First-principles data

crystal & space group & system & functional & remark & result \\
\hline
KNa$_{2}$YSi$_{6}$O$_{15}$ & Imma & T = 600 K & r2SCAN & - & lattice thermal conductivity along the a axis 1.3 W m⁻¹ K⁻¹; lattice contribution to the b-axis thermal conductivity 1.2 W m⁻¹ K⁻¹; κ$_{ph}$ ∥ c 0.98 W m⁻¹ K⁻¹ \\
Cr$_{2}$VS$_{4}$ & Cm & T = 300 K & r2SCAN & - & phonon thermal conductivity 12 W m⁻¹ K⁻¹; isotopically pure κ$_{ph}$ 12 W m⁻¹ K⁻¹; phonon thermal conductivity for a grain size of 100 nm 6.8 W m⁻¹ K⁻¹; lattice heat diffusivity 5.2 mm²/s; isochoric heat capacity per unit volume 2.21 MJ/(m³ K); heat-capacity-weighted phonon–phonon linewidth in per cent of frequency 0.73 \\
K$_{2}$PdBrCl$_{3}$ & Amm2 & T = 300 K & r2SCAN+rVV10 & - & phonon thermal conductivity 0.77 W m⁻¹ K⁻¹; isotopically pure κ$_{ph}$ 0.78 W m⁻¹ K⁻¹; phonon thermal conductivity for a grain size of 100 nm 0.65 W m⁻¹ K⁻¹; lattice heat diffusivity 0.57 mm²/s; isochoric heat capacity per unit volume 1.36 MJ/(m³ K); heat-capacity-weighted phonon–phonon linewidth in per cent of frequency 5.8 \\
NiPdS$_{4}$ & C2/c & T = 300 K & r2SCAN+rVV10 & - & lattice thermal conductivity along the a axis 8.5 W m⁻¹ K⁻¹; lattice contribution to the b-axis thermal conductivity 1.1 W m⁻¹ K⁻¹; κ$_{ph}$ ∥ c 7.3 W m⁻¹ K⁻¹ \\
LaYbO3 & Pnma & at 300 K & r2SCAN & - & lattice thermal conductivity along the a axis 2.9 W m⁻¹ K⁻¹; lattice contribution to the b-axis thermal conductivity 2.8 W m⁻¹ K⁻¹; κ$_{ph}$ ∥ c 2.8 W m⁻¹ K⁻¹ \\
BaSr$_{2}$Ge$_{3}$O$_{9}$ & P$\bar{1}$ & T = 300 K & r2SCAN & - & lattice thermal conductivity along the a axis 1.6 W m⁻¹ K⁻¹; lattice contribution to the b-axis thermal conductivity 1.5 W m⁻¹ K⁻¹; κ$_{ph}$ ∥ c 1.6 W m⁻¹ K⁻¹ \\
AgCuZnSnTe$_{4}$ & I$\bar{4}$ & T = 300 K & r2SCAN+rVV10 & - & phonon thermal conductivity 3.4 W m⁻¹ K⁻¹; isotopically pure κ$_{ph}$ 3.4 W m⁻¹ K⁻¹; phonon thermal conductivity for a grain size of 100 nm 1.8 W m⁻¹ K⁻¹; lattice heat diffusivity 2.5 mm²/s; isochoric heat capacity per unit volume 1.35 MJ/(m³ K); heat-capacity-weighted phonon–phonon linewidth in per cent of frequency 2.0 \\
AlGeSe & R-3m & at 300 K & r2SCAN+rVV10 & - & phonon thermal conductivity 22 W m⁻¹ K⁻¹; isotopically pure κ$_{ph}$ 25 W m⁻¹ K⁻¹; phonon thermal conductivity for a grain size of 100 nm 9.4 W m⁻¹ K⁻¹; lattice heat diffusivity 14 mm²/s; isochoric heat capacity per unit volume 1.55 MJ/(m³ K); heat-capacity-weighted phonon–phonon linewidth in per cent of frequency 0.57 \\
Cr2SeS3 & P3m1 & at 300 K & r2SCAN+rVV10 & - & phonon thermal conductivity 36 W m⁻¹ K⁻¹; isotopically pure κ$_{ph}$ 38 W m⁻¹ K⁻¹; phonon thermal conductivity for a grain size of 100 nm 18 W m⁻¹ K⁻¹; lattice heat diffusivity 18 mm²/s; isochoric heat capacity per unit volume 2.03 MJ/(m³ K); heat-capacity-weighted phonon–phonon linewidth in per cent of frequency 0.40 \\
PtAsS4 & C2/m & at 300 K & r2SCAN+rVV10 & metallic, and in good metals electrons carry most of the heat; the lattice part leaves out scattering by electrons, so may be too high & lattice thermal conductivity along the a axis 1.5 W m⁻¹ K⁻¹; lattice contribution to the b-axis thermal conductivity 8.9 W m⁻¹ K⁻¹; κ$_{ph}$ ∥ c 12 W m⁻¹ K⁻¹ \\
CrPSeS$_{3}$ & C2/m & T = 600 K & r2SCAN+rVV10 & - & phonon thermal conductivity 4.2 W m⁻¹ K⁻¹; isotopically pure κ$_{ph}$ 4.2 W m⁻¹ K⁻¹; phonon thermal conductivity for a grain size of 100 nm 2.8 W m⁻¹ K⁻¹; lattice heat diffusivity 2.2 mm²/s; isochoric heat capacity per unit volume 1.90 MJ/(m³ K); heat-capacity-weighted phonon–phonon linewidth in per cent of frequency 1.5 \\
La2SF4 & R-3m & at 300 K & r2SCAN & - & lattice thermal conductivity along the a axis 3.1 W m⁻¹ K⁻¹; lattice contribution to the b-axis thermal conductivity 3.1 W m⁻¹ K⁻¹; κ$_{ph}$ ∥ c 2.6 W m⁻¹ K⁻¹ \\